DFT results

crystal  symmetry  method  unit cell volume [Å³]  number of atoms in the cell
monoclinic SrGa4O7  C2/c, #15  HSE06 hybrid DFT  686.9  48